DFT results

rhombohedral NaAsF6 (space group R-3) by r2SCAN meta-GGA => entropy of lattice vibrations at 50 K 30.4 J/(mol K), entropy of lattice vibrations at 100 K 70.4 J/(mol K), entropy of lattice vibrations at 200 K 141.6 J/(mol K), entropy of lattice vibrations at 298 K 198.4 J/(mol K), entropy of lattice vibrations at 600 K 319.2 J/(mol K), entropy of lattice vibrations at 1000 K 416.8 J/(mol K)
Hf<sub>2</sub>MnSe<sub>6</sub>Tl<sub>2</sub> (space group C2/m) by r2SCAN+rVV10 => entropy of lattice vibrations at 50 K 96 J/(mol K), entropy of lattice vibrations at 100 K 217 J/(mol K), entropy of lattice vibrations at 200 K 383 J/(mol K), entropy of lattice vibrations at 298 K 487 J/(mol K), entropy of lattice vibrations at 600 K 675 J/(mol K), entropy of lattice vibrations at 1000 K 815 J/(mol K)
Mg<sub>4</sub>Se<sub>5</sub>Zn (space group R3m) by r2SCAN+rVV10 => entropy of lattice vibrations at 50 K 43 J/(mol K), entropy of lattice vibrations at 100 K 117 J/(mol K), entropy of lattice vibrations at 200 K 242 J/(mol K), entropy of lattice vibrations at 298 K 330 J/(mol K), entropy of lattice vibrations at 600 K 497 J/(mol K), entropy of lattice vibrations at 1000 K 623 J/(mol K)
strontium zirconium selenide (SrZrSe3) (space group Pnma) by r2SCAN+rVV10 => entropy of lattice vibrations at 50 K 24.5 J/(mol K), entropy of lattice vibrations at 100 K 74.0 J/(mol K), entropy of lattice vibrations at 200 K 146.5 J/(mol K), entropy of lattice vibrations at 298 K 193.5 J/(mol K), entropy of lattice vibrations at 600 K 279.0 J/(mol K), entropy of lattice vibrations at 1000 K 342.5 J/(mol K)
C6H4N10S2Zn (space group C2/c) by r2SCAN+rVV10 => entropy of lattice vibrations at 50 K 46 J/(mol K), entropy of lattice vibrations at 100 K 122 J/(mol K), entropy of lattice vibrations at 200 K 248 J/(mol K), entropy of lattice vibrations at 298 K 350 J/(mol K), entropy of lattice vibrations at 600 K 593 J/(mol K), entropy of lattice vibrations at 1000 K 823 J/(mol K)
Br<sub>6</sub>Na<sub>3</sub>Sc (space group P-31c) by r2SCAN+rVV10 => entropy of lattice vibrations at 50 K 78 J/(mol K), entropy of lattice vibrations at 100 K 184 J/(mol K), entropy of lattice vibrations at 200 K 332 J/(mol K), entropy of lattice vibrations at 298 K 426 J/(mol K), entropy of lattice vibrations at 600 K 597 J/(mol K), entropy of lattice vibrations at 1000 K 724 J/(mol K)
Ga<sub>2</sub>Mg<sub>2</sub>S<sub>4</sub>Se (space group P-3m1) by r2SCAN+rVV10 => entropy of lattice vibrations at 50 K 19.8 J/(mol K), entropy of lattice vibrations at 100 K 72.9 J/(mol K), entropy of lattice vibrations at 200 K 174.6 J/(mol K), entropy of lattice vibrations at 298 K 251.1 J/(mol K), entropy of lattice vibrations at 600 K 398.7 J/(mol K), entropy of lattice vibrations at 1000 K 511.2 J/(mol K)
PSiZn (space group Cm) by r2SCAN+rVV10 => entropy of lattice vibrations at 50 K 9.6 J/(mol K), entropy of lattice vibrations at 100 K 26.7 J/(mol K), entropy of lattice vibrations at 200 K 57.6 J/(mol K), entropy of lattice vibrations at 298 K 81.6 J/(mol K), entropy of lattice vibrations at 600 K 129.9 J/(mol K), entropy of lattice vibrations at 1000 K 167.1 J/(mol K)
GaO<sub>8</sub>RuSr<sub>4</sub> (space group Cmmm) by r2SCAN meta-GGA => entropy of lattice vibrations at 50 K 21 J/(mol K), entropy of lattice vibrations at 100 K 87 J/(mol K), entropy of lattice vibrations at 200 K 220 J/(mol K), entropy of lattice vibrations at 298 K 326 J/(mol K), entropy of lattice vibrations at 600 K 545 J/(mol K), entropy of lattice vibrations at 1000 K 718 J/(mol K)
CoO<sub>5</sub>Sn<sub>2</sub> (space group Cmcm) by r2SCAN+U => entropy of lattice vibrations at 50 K 8.8 J/(mol K), entropy of lattice vibrations at 100 K 36.8 J/(mol K), entropy of lattice vibrations at 200 K 100.8 J/(mol K), entropy of lattice vibrations at 298 K 156.0 J/(mol K), entropy of lattice vibrations at 600 K 275.2 J/(mol K), entropy of lattice vibrations at 1000 K 372.0 J/(mol K)
Ba<sub>2</sub>PtSe (space group R-3m) by r2SCAN+rVV10 => entropy of lattice vibrations at 50 K 42.8 J/(mol K), entropy of lattice vibrations at 100 K 96.4 J/(mol K), entropy of lattice vibrations at 200 K 160.8 J/(mol K), entropy of lattice vibrations at 298 K 199.6 J/(mol K), entropy of lattice vibrations at 600 K 268.8 J/(mol K), entropy of lattice vibrations at 1000 K 319.6 J/(mol K)
AlHLiO<sub>5</sub>P (space group P-1) by r2SCAN meta-GGA => entropy of lattice vibrations at 50 K 1.8 J/(mol K), entropy of lattice vibrations at 100 K 15.3 J/(mol K), entropy of lattice vibrations at 200 K 58.5 J/(mol K), entropy of lattice vibrations at 298 K 102.6 J/(mol K), entropy of lattice vibrations at 600 K 214.2 J/(mol K), entropy of lattice vibrations at 1000 K 314.1 J/(mol K)
Cs2Sn3Sb2S10 (space group P21/c) by r2SCAN+rVV10 => entropy of lattice vibrations at 50 K 109 J/(mol K), entropy of lattice vibrations at 100 K 250 J/(mol K), entropy of lattice vibrations at 200 K 466 J/(mol K), entropy of lattice vibrations at 298 K 617 J/(mol K), entropy of lattice vibrations at 600 K 901 J/(mol K), entropy of lattice vibrations at 1000 K 1114 J/(mol K)
rubidium hydroxide (RbOH) (space group Cmc2<sub>1</sub>) by r2SCAN meta-GGA => entropy of lattice vibrations at 50 K 12.9 J/(mol K), entropy of lattice vibrations at 100 K 33.6 J/(mol K), entropy of lattice vibrations at 200 K 63.3 J/(mol K), entropy of lattice vibrations at 298 K 83.4 J/(mol K), entropy of lattice vibrations at 600 K 123.6 J/(mol K), entropy of lattice vibrations at 1000 K 156.3 J/(mol K)
Al<sub>2</sub>CaZn<sub>2</sub> (space group I4/mmm) by r2SCAN meta-GGA => entropy of lattice vibrations at 50 K 11.0 J/(mol K), entropy of lattice vibrations at 100 K 46.0 J/(mol K), entropy of lattice vibrations at 200 K 109.5 J/(mol K), entropy of lattice vibrations at 298 K 154.5 J/(mol K), entropy of lattice vibrations at 600 K 238.5 J/(mol K), entropy of lattice vibrations at 1000 K 301.5 J/(mol K)
AuCa<sub>2</sub>N (space group Cmcm) by r2SCAN meta-GGA => entropy of lattice vibrations at 50 K 23.2 J/(mol K), entropy of lattice vibrations at 100 K 51.6 J/(mol K), entropy of lattice vibrations at 200 K 98.8 J/(mol K), entropy of lattice vibrations at 298 K 133.2 J/(mol K), entropy of lattice vibrations at 600 K 199.2 J/(mol K), entropy of lattice vibrations at 1000 K 249.2 J/(mol K)
tetragonal niobium oxyphosphate (NbO(PO4)) by r2SCAN meta-GGA => entropy of lattice vibrations at 50 K 5.6 J/(mol K), entropy of lattice vibrations at 100 K 24.5 J/(mol K), entropy of lattice vibrations at 200 K 70.0 J/(mol K), entropy of lattice vibrations at 298 K 109.9 J/(mol K), entropy of lattice vibrations at 600 K 203.7 J/(mol K), entropy of lattice vibrations at 1000 K 284.9 J/(mol K)
CsGa3(SeO3)2F6 (space group P63mc) by r2SCAN meta-GGA => entropy of lattice vibrations at 50 K 45 J/(mol K), entropy of lattice vibrations at 100 K 128 J/(mol K), entropy of lattice vibrations at 200 K 286 J/(mol K), entropy of lattice vibrations at 298 K 416 J/(mol K), entropy of lattice vibrations at 600 K 689 J/(mol K), entropy of lattice vibrations at 1000 K 909 J/(mol K)
α-lithium ditellurite (Li2Te2O5) by r2SCAN+rVV10 => entropy of lattice vibrations at 50 K 17.1 J/(mol K), entropy of lattice vibrations at 100 K 51.3 J/(mol K), entropy of lattice vibrations at 200 K 123.3 J/(mol K), entropy of lattice vibrations at 298 K 185.4 J/(mol K), entropy of lattice vibrations at 600 K 320.4 J/(mol K), entropy of lattice vibrations at 1000 K 429.3 J/(mol K)
InSe<sub>3</sub> (space group P1) by r2SCAN+rVV10 => entropy of lattice vibrations at 50 K 30.8 J/(mol K), entropy of lattice vibrations at 100 K 71.2 J/(mol K), entropy of lattice vibrations at 200 K 128.8 J/(mol K), entropy of lattice vibrations at 298 K 166.4 J/(mol K), entropy of lattice vibrations at 600 K 234.4 J/(mol K), entropy of lattice vibrations at 1000 K 285.2 J/(mol K)
La<sub>6</sub>MoO<sub>12</sub> (space group R-3) by r2SCAN meta-GGA => entropy of lattice vibrations at 50 K 36 J/(mol K), entropy of lattice vibrations at 100 K 127 J/(mol K), entropy of lattice vibrations at 200 K 310 J/(mol K), entropy of lattice vibrations at 298 K 456 J/(mol K), entropy of lattice vibrations at 600 K 756 J/(mol K), entropy of lattice vibrations at 1000 K 990 J/(mol K)
alpha-tungsten monoboride (WB) by r2SCAN meta-GGA => entropy of lattice vibrations at 50 K 2.0 J/(mol K), entropy of lattice vibrations at 100 K 10.2 J/(mol K), entropy of lattice vibrations at 200 K 26.2 J/(mol K), entropy of lattice vibrations at 298 K 39.4 J/(mol K), entropy of lattice vibrations at 600 K 69.0 J/(mol K), entropy of lattice vibrations at 1000 K 93.2 J/(mol K); vs measured: standard entropy 33.1 J/(mol K) (tetragonal, 298 K)
F<sub>6</sub>SrV (space group P-1) by r2SCAN+U => entropy of lattice vibrations at 50 K 22.4 J/(mol K), entropy of lattice vibrations at 100 K 67.2 J/(mol K), entropy of lattice vibrations at 200 K 148.0 J/(mol K), entropy of lattice vibrations at 298 K 209.6 J/(mol K), entropy of lattice vibrations at 600 K 335.2 J/(mol K), entropy of lattice vibrations at 1000 K 434.4 J/(mol K)
O<sub>20</sub>Sn<sub>9</sub>Ti (space group C2/m) by r2SCAN meta-GGA => entropy of lattice vibrations at 50 K 24 J/(mol K), entropy of lattice vibrations at 100 K 111 J/(mol K), entropy of lattice vibrations at 200 K 327 J/(mol K), entropy of lattice vibrations at 298 K 525 J/(mol K), entropy of lattice vibrations at 600 K 963 J/(mol K), entropy of lattice vibrations at 1000 K 1326 J/(mol K)